Simulation summary

formula  symmetry  system  functional  remark  result
B1 CaS  -  S vacancy (V$_{S}$)  DD-RSH-CAM  further charges may be stable  transition level above valence band (+2/+1) 2.06 eV; transition level below conduction band (+2/+1) 2.17 eV; transition level above valence band (+1/0) 3.22 eV; transition level below conduction band (+1/0) 1.00 eV
ScZrRuCo  P4mm  (110)-oriented surface, 4.5 Å thick  DFT (r2SCAN)  -  density of states within about 0.2 eV of the Fermi level 0.951 states/eV per atom; spin polarisation near the Fermi level -26.17 %